Computed values

crystal, space group, case, functional, result
rhombohedral Pt3Te2, R32, -, r²SCAN, energy below which phonons contribute half of the electrical resistivity at 77 K 9.6 meV
trigonal As2SrZn2, P-3m1, conduction-band electrons, HSE06 + SOC, maximum PF/τ at 300 K 13 ×10¹⁰ W/(m K² s); maximum PF/τ at 600 K 42 ×10¹⁰ W/(m K² s); maximum PF/τ at 900 K 77 ×10¹⁰ W/(m K² s)